Computed values

Within r2SCAN+rVV10, amorphous Si57H43 at 1.873 g/cm³ (remark: a learned potential made the glass) is found to have a hydrostatic pressure of 2.9 GPa.

Within r2SCAN, with independent particles, rhombohedral TiNbO₂ (space group R-3m) is found to have an Im(ñ) of the film at 248 nm of 1.41 and a film n at 248 nm of 2.16.

Within vdW-DF2, the (001) facet of monoclinic Ba₈AuIn₂ (space group C2/m) (film thickness 7.6 Å) (remark: doubtful: it includes the strain energy of another functional's geometry) is found to have a surface energy per unit area of 0.7 J m⁻².

L21 CeCu₂In was studied in DFT-r2SCAN, where its formation enthalpy equals -0.3 eV atom⁻¹.

The (111) facet of orthorhombic Ag₃SeF₈ (space group C222) (F-terminated, with Ag beneath and, on the other side, F-terminated, with F beneath) was studied in DFT-r2SCAN, where its azimuthally averaged mean surface stress (tensile > 0) equals -0.1 N/m.

ZnSiN2 (space group I-42d) was studied in WC, where its formation enthalpy equals -1.1 eV atom⁻¹.

tetragonal Fe₄Al₃Si (space group P4/mmm) was studied in DFT-r2SCAN, where its mean force-constant self-term for Fe equals 189 N/m, its mean force-constant self-term for Al equals 162 N/m and its mean force-constant self-term for Si equals 200 N/m.

tetragonal PbHgTe₂ (space group P4/mmm) was studied in DFT-PBEsol, where its density of electronic states g(E) within roughly 0.2 eV on either side of the Fermi level equals 0.567 states/eV per atom.

Within WC, monoclinic niobium diphosphide (NbP₂) (space group C2/m) (+1% isotropic strain within the (001) plane) is found to have a volume per atom of 16 Å^3/atom.

triclinic Ag₇AlF₁₂ (space group P-1) was studied in DFT-r2SCAN, where its formation enthalpy equals -1.8 eV atom⁻¹.

cubic Ba₂ThTcO₆ (space group Fm-3m) was studied in DFT-HSE06, where its computed smallest direct gap equals 2.99 eV.

Within r2SCAN+rVV10, C13H13BrN2O2 (space group P21) is found to have a formation enthalpy of -0.1 eV atom⁻¹.

Within DFT-r2SCAN, orthorhombic AlNb₂C₂ (space group Immm) (remark: without LO-TO splitting) is found to have a highest phonon wavenumber at q = 0 (without LO–TO splitting) of 625 cm-1.

monoclinic PbZn₃Se₂STe (space group Cm) was studied in DFT-PBEsol (remark: without LO-TO splitting), where its highest phonon wavenumber at q = 0 (without LO–TO splitting) equals 276 cm-1.

NaCaSiO3(OH) (space group P21) (at 300 K) was studied in DFT-r2SCAN, where its lattice thermal conductivity along the a axis within a single 100 nm grain equals 1.9 W/mK, its intragranular κ_lat along the b axis (grain size 100 nm) equals 3.2 W/mK and its c-axis lattice thermal conductivity of a single 100 nm grain equals 2.0 W/mK.

cubic TaRuAs (space group F-43m) was studied in DFT (LDA) (remark: doubtful), where its static ε_r equals 31.